formula  space group  theory  remark  result
K$_{2}$WO$_{4}$  C2/m, no. 12  optB86b-vdW  -  volume of the conventional unit cell (Z = 4) 509.0 Å³
Mn2STe  I-42d  DFT-r2SCAN  not the ground state  volume of the conventional unit cell 431.7 Å³; number of formula units Z 4; volume per atom 26.98 Å³
AlAsS$_{4}$  Cmmm, no. 65  SevenNet-0 (machine-learned potential)  doubtful: it relaxed to a cell whose proportions differ from the given one's by over 8%  volume of the conventional unit cell 248.5 Å³; number of formula units Z 2
Gd2YH4  I4/mmm  DFT-r2SCAN  -  volume of the conventional unit cell 214.5 Å³; number of atoms in the cell 14
MgZnSe2  P3m1  SevenNet-l3i5 (machine-learned potential)  -  volume of the conventional unit cell 406.5 Å³; number of atoms in the cell 16
Hf$_{2}$TiNi$_{3}$PdAs$_{4}$  Pm, no. 6  DFT-r2SCAN  -  volume of the conventional unit cell (11 atoms) 173.8 Å³
GaAl$_{2}$N$_{3}$  P31m, no. 157  PET-MAD-S 1.6 (machine-learned potential)  -  volume of the conventional unit cell 128.9 Å³; number of atoms in the cell 12; volume per atom 10.74 Å³
Li$_{2}$TiCl$_{6}$  R$\bar{3}$, no. 148  r2SCAN+rVV10  -  volume of the conventional unit cell (hexagonal axes) 564.3 Å³; number of atoms in the cell 27
Nd$_{2}$O$_{2}$(CO$_{3}$)  Cmcm, no. 63  DFT-HSE06  -  volume of the conventional unit cell (32 atoms) 434.2 Å³
HfNbS$_{2}$Te$_{2}$  Cm, no. 8  rVV10  -  volume of the conventional unit cell 306.2 Å³; number of atoms in the cell 12
ZrVMoN$_{3}$  I4mm, no. 107  DFT-PBEsol  -  volume of the conventional unit cell (12 atoms) 125.0 Å³
Li$_{2}$IrCd  F$\bar{4}$3m, no. 216  DFT-r2SCAN  -  volume of the conventional unit cell 245.5 Å³; number of formula units Z 4
Hf4CO  P2/m  MS0  -  volume of the conventional unit cell 93.27 Å³; number of formula units Z 1; volume per atom 15.54 Å³
Li$_{2}$MgZnAs$_{2}$  P$\bar{4}$m2, no. 115  DFT-HSE06  -  volume of the conventional unit cell 110.9 Å³; number of formula units Z 1; volume per atom 18.48 Å³
MgHgO2  R-3m  MACE-MPA-0 (machine-learned potential)  -  volume of the conventional unit cell (hexagonal axes) 168.2 Å³; number of formula units Z 3
Sb$_{3}$AsSe$_{6}$  P2$_{1}$/m, no. 11  PET-OMat-S+D3(BJ) (machine-learned potential)  -  volume of the conventional unit cell 534.8 Å³; number of formula units Z 2
Rh6Ir2Zn  C2/m  DFT-r2SCAN  -  volume of the conventional unit cell 248.2 Å³; number of atoms in the cell 18
antiperovskite Sr3PbO  Pm-3m  DFT-PBEsol  -  volume of the conventional unit cell (5 atoms) 134.5 Å³
Sr2CaBiN  P4/mmm  r2SCAN+rVV10  -  volume of the conventional unit cell 132.3 Å³; number of atoms in the cell 5
AgNbO3  Pbcm  revTPSS  -  volume of the conventional unit cell 488.4 Å³; number of formula units Z 8
Y$_{8}$NSe$_{3}$S$_{3}$  R$\bar{3}$m, no. 166  DFT-r2SCAN  -  volume of the conventional unit cell (hexagonal axes) 1034 Å³; number of atoms in the cell 45
Ni$_{4}$CuAl$_{3}$  P4/mmm, no. 123  DFT-r2SCAN  -  volume of the conventional unit cell (8 atoms) 91.76 Å³
SrCu$_{2}$Al$_{9}$  P6/mmm, no. 191  WC  -  volume of the conventional unit cell (12 atoms) 217.8 Å³
SnPtS$_{2}$Se$_{2}$  P2/m, no. 10  MACE-MPA-0+D3(BJ) (machine-learned potential)  -  volume of the conventional unit cell (6 atoms) 131.9 Å³